First-principles data

Within r2SCAN meta-GGA, the zirconium vanadium hydride ZrV2H6 (I4_1md) is found to have a magnetic moment of 0.00 μB per formula unit.

Sc2Fe3Ga4 intermetallic (Cmc2_1) was studied in r2SCAN meta-GGA, where its total spin moment equals 0.00 μB per formula unit.

UOI3 (C2/m) was studied in r²SCAN+rVV10, where its total spin moment equals 0.00 μB per formula unit.

Within r²SCAN+rVV10, the neodymium ruthenium iridium boride NdRu2Ir2B4 (P-4) (remark: 4f moments left out) is found to have a total spin moment per formula unit of 0.00 μB.

Within r²SCAN+U, the manganese ruthenium oxide MnRuO4 (P2_1/c) is found to have a total magnetic moment per formula unit of 0.00 μB.

the copper rhodium oxide CuRhO2 (Pmna) was studied in r²SCAN+U, where its magnetic moment per formula unit equals 0.00 μB.

Within r2SCAN meta-GGA, Th2Re3Al intermetallic (P6_3/mmc) is found to have a total magnetic moment of 0.00 μB per formula unit.

Within r²SCAN+U, the sodium manganese vanadium oxide NaMnVO4 (Pnma) is found to have a net magnetic moment of 0.00 μB/formula unit.

Mn5CoPd3Pt intermetallic (P4mm) was studied in HSE06 hybrid DFT (remark: another spin order may be lower), where its total spin moment per formula unit equals 23.72 μB.

Within r2SCAN meta-GGA, Ba3Ir2Ga (P4/mmm) (remark: the magnetic order is undecided) is found to have a total magnetic moment of 0.29 μB per formula unit.

Fe5PtNi4 intermetallic (P4/mmm) was studied in r2SCAN meta-GGA (remark: another spin order may be lower), where its total magnetic moment equals 17.69 μB per formula unit.

the silver copper chromium oxide AgCuCrO3 (Pnna) was studied in r2SCAN meta-GGA (remark: another spin order may be lower), where its magnetic moment equals 2.00 μB per formula unit.